Within r2SCAN+rVV10, orthorhombic magnesium germanium nitride is found to have a conventional cell volume (Z = 4) of 186.7 Å³.

Within DFT-PBEsol, RhPb [P6_3/mmc, hexagonal] is found to have a volume of the conventional unit cell of 86.28 Å³, a number of atoms in the cell of 4 and a volume per atom of 21.57 Å³.

Within SevenNet-0 (machine-learned potential), Sc2InGaO6 [P-3m1] is found to have a volume of the conventional unit cell (10 atoms) of 126.2 Å³.

ThAgAu2 [P63/mmc] was studied in DFT-r2SCAN, where its cell volume V (8 atoms) equals 178.0 Å³.

Within SevenNet-l3i5 (machine-learned potential), Ba2BiNbO6 [P4/mmm, tetragonal] is found to have a cell volume V (Z = 1) of 163.9 Å³.

Hf2Sn2S3Te5 [Pm, monoclinic] was studied in r2SCAN+D3(BJ), where its unit cell volume equals 351.5 Å³ and its number of formula units Z equals 1.

zinc blende cadmium sulfide [F-43m, cubic] was studied in DFT-PBEsol, where its cell volume equals 198.4 Å³, its number of formula units Z equals 4 and its volume per atom equals 24.80 Å³.

gallium arsenide was studied in AFQMC, where its unit-cell volume (8 atoms) equals 180.5 Å³ and its volume per atom equals 22.57 Å³.

Within DFT-PBE, tungsten tetrachloride [C2/m, monoclinic] is found to have a unit cell volume (Z = 4) of 589.6 Å³ and a volume per atom of 29.48 Å³.

Within r2SCAN+rVV10, KCdAs [P4/nmm] is found to have a cell volume V (Z = 2) of 161.7 Å³.

KAs4N3O6 [P6/mmm] was studied in rev-vdW-DF2, where its unit cell volume (14 atoms) equals 227.8 Å³.

Lu2SiGe [Pmn2_1, orthorhombic] was studied in SevenNet-l3i5 (machine-learned potential), where its cell volume V equals 167.5 Å³ and its number of formula units Z equals 2.